First-principles data

Q: What does HSE06 with spin-orbit coupling give for PbZrO3 in Pbam?
A: The band gap with spin-orbit coupling in HSE06 is 3.57 eV, the spin splitting at the valence edge in HSE06 is 0.000 meV, the linear coefficient of the valence edge's spin splitting in HSE06 is 0.00 eV Å, the share of Rashba's pattern in the valence edge's spins in HSE06 is 0.00 %, the spin splitting at the conduction edge in HSE06 is 0.000 meV and the linear coefficient of the conduction edge's spin splitting in HSE06 is 0.00 eV Å.